Computed values

Mo5B3 [I4/mcm] by r2SCAN → relative width of the superconducting gap distribution on the Fermi surface in r2SCAN, with any spin-orbit coupling correction 19 %, clean-limit London penetration depth (r2SCAN, with any spin-orbit correction) 45 nm, coherence length ξ of the defect-free superconductor from r2SCAN, with any correction for spin-orbit interaction 65 nm, electron–phonon coupling constant times mean square phonon energy (r2SCAN, including any spin–orbit correction) 717 meV², logarithmic average phonon frequency ω_log in r2SCAN, including any spin-orbit correction 26.8 meV, clean-limit depairing current density 76 MA/cm²